Calculated properties

Li10Mg4O9 (P42/nmc) was studied in r2SCAN, where its unit cell volume (Z = 2) equals 435.2 Å³.

monoclinic MgCaF₄ (C2/c, monoclinic) was studied in PBEsol, where its unit cell volume equals 293.5 Å³ and its number of atoms in the cell equals 24.

tetragonal PdNiGe (P4/nmm, tetragonal) was studied in r2SCAN, where its unit cell volume equals 80.94 Å³, its number of formula units Z equals 2 and its volume per atom equals 13.49 Å³.

Within MACE-MPA-0 (machine-learned potential), tetragonal PdMn₂Zr₃ (P4/mmm, tetragonal) is found to have a unit cell volume (Z = 1) of 103.3 Å³ and a volume per atom of 17.21 Å³.

orthorhombic In₄Sr₃ (Immm, orthorhombic) was studied in PET-OMAD-S (machine-learned potential), where its unit cell volume equals 452.4 Å³, its number of formula units Z equals 2 and its volume per atom equals 32.32 Å³.

Within r2SCAN, rhombohedral scandium monoboride (R3̄m, rhombohedral) is found to have a unit cell volume (hexagonal axes) of 328.6 Å³ and a number of atoms in the cell of 24.

Within PBEsol, fct FePt (remark: not the ground state) is found to have a unit cell volume (Z = 1) of 26.62 Å³ and a volume per atom of 13.31 Å³.

Within PET-MAD-S 1.6 (machine-learned potential), tetragonal Bi₂Sr₂RbCs (P4mm, tetragonal) is found to have a unit cell volume of 295.0 Å³ and a number of formula units Z of 1.

Within r²SCAN+rVV10, trigonal Pa₃CsO₂N₄ (P3̄m1, trigonal) is found to have a unit cell volume of 157.5 Å³ and a number of atoms in the cell of 10.

hexagonal Ru₂Nb (P6₃/mmc, hexagonal) was studied in SevenNet-l3i5 (machine-learned potential), where its unit cell volume (12 atoms) equals 185.4 Å³ and its volume per atom equals 15.45 Å³.

orthorhombic ZnPtHf (Cmcm, orthorhombic) was studied in r2SCAN, where its unit cell volume (12 atoms) equals 204.4 Å³.

Within r²SCAN+rVV10, hexagonal Ca₃Sr₃As₄P₂ (P6̄2m, hexagonal) is found to have a unit cell volume (12 atoms) of 330.4 Å³.